DFT results

tetragonal KMnTaCl7 (P4_2/mmc, no. 131) was studied in r2SCAN+rVV10, where its largest local moment equals 4.32 Bohr magnetons, its saturation magnetic polarisation J_s equals 0.00 T and its lowest energy among non-FM spin configurations, referenced to FM equals -13 meV per magnetic atom.
Eu3BN2Cl3 (C2) was studied in DFT-r2SCAN, where its largest local moment equals 6.71 Bohr magnetons, its saturation magnetic polarisation J_s equals 1.20 T and its lowest energy among non-FM spin configurations, referenced to FM equals 9 meV per magnetic atom.
Within r2SCAN+U+rVV10, rhombohedral Rb4Mn3Br12 (R-3m, no. 166) (remark: the magnetic order is undecided) is found to have a largest local moment of 4.49 Bohr magnetons, a saturation magnetic polarisation J_s of 0.26 T, an absolute DOS spin polarization at E_F of 100 % and a lowest energy among non-FM spin configurations, referenced to FM of 2 meV per magnetic atom.
Within r2SCAN+U, LiVO(AsO4) (Pnma) is found to have a largest local moment of 0.72 Bohr magnetons, a saturation magnetic polarisation J_s of 0.00 T and a lowest energy among non-FM spin configurations, referenced to FM of -2 meV per magnetic atom.
Within r2SCAN+U, cubic Sr2NiRuO6 (Fm-3m, no. 225) is found to have a largest local moment of 1.73 Bohr magnetons, a saturation magnetic polarisation J_s of 0.39 T, an absolute DOS spin polarization at E_F of 100 % and a lowest energy among non-FM spin configurations, referenced to FM of 41 meV per magnetic atom.
GdURu6C2 (Fm-3m) was studied in DFT-r2SCAN, where its largest local moment equals 7.02 Bohr magnetons, its saturation magnetic polarisation J_s equals 0.64 T, its absolute DOS spin polarization at E_F equals 42 % and its lowest energy among non-FM spin configurations, referenced to FM equals 7 meV per magnetic atom.
monoclinic NaCrCl3 (C2/c, no. 15) was studied in r2SCAN+U, where its largest local moment equals 3.47 Bohr magnetons, its saturation magnetic polarisation J_s equals 0.41 T and its lowest energy among non-FM spin configurations, referenced to FM equals 10.2 meV per magnetic atom.
Within r2SCAN+U, monoclinic Na5Tl3Fe2O10 (C2/m, no. 12) (remark: the magnetic order is undecided) is found to have a largest local moment of 3.99 Bohr magnetons, a saturation magnetic polarisation J_s of 0.47 T and a lowest energy among non-FM spin configurations, referenced to FM of 0.0 meV per magnetic atom.
orthorhombic Ti2NbPt (Ama2, no. 40) was studied in DFT-r2SCAN, where its largest local moment equals 0.37 Bohr magnetons, its saturation magnetic polarisation J_s equals 0.00 T, its absolute DOS spin polarization at E_F equals 0.0 % and its lowest energy among non-FM spin configurations, referenced to FM equals -4 meV per magnetic atom.
Tl3Bi2Mn2Cl13 (P1) was studied in DFT-r2SCAN (remark: the magnetic order is undecided), where its largest local moment equals 4.41 Bohr magnetons, its saturation magnetic polarisation J_s equals 0.00 T and its lowest energy among non-FM spin configurations, referenced to FM equals 0.0 meV per magnetic atom.
Within r2SCAN+U, monoclinic Na2Ni3O6 (C2/m, no. 12) is found to have a largest local moment of 0.97 Bohr magnetons, a saturation magnetic polarisation J_s of 0.00 T and a lowest energy among non-FM spin configurations, referenced to FM of -6 meV per magnetic atom.
VRh3Ge2 (Pmn21) was studied in DFT-r2SCAN, where its largest local moment equals 1.92 Bohr magnetons, its saturation magnetic polarisation J_s equals 0.00 T, its absolute DOS spin polarization at E_F equals 0.0 % and its lowest energy among non-FM spin configurations, referenced to FM equals -63 meV per magnetic atom.
hexagonal SrMn4Sb5 (P-6m2, no. 187) was studied in DFT-r2SCAN (remark: the magnetic order is undecided), where its largest local moment equals 3.99 Bohr magnetons, its saturation magnetic polarisation J_s equals 0.71 T, its absolute DOS spin polarization at E_F equals 31 % and its lowest energy among non-FM spin configurations, referenced to FM equals 4 meV per magnetic atom.
Within r2SCAN+rVV10, tetragonal GdSbO2Br2 (P4mm, no. 99) is found to have a largest local moment of 6.86 Bohr magnetons, a saturation magnetic polarisation J_s of 0.00 T and a lowest energy among non-FM spin configurations, referenced to FM of -2 meV per magnetic atom.
orthorhombic Fe2NBr3 (Immm, no. 71) was studied in r2SCAN+U+rVV10, where its largest local moment equals 3.57 Bohr magnetons and its saturation magnetic polarisation J_s equals 0.00 T.
cubic Cs2CeInI6 (Fm-3m, no. 225) was studied in r2SCAN+U (remark: the magnetic order is undecided), where its largest local moment equals 1.03 Bohr magnetons, its saturation magnetic polarisation J_s equals 0.00 T and its lowest energy among non-FM spin configurations, referenced to FM equals 0.0 meV per magnetic atom.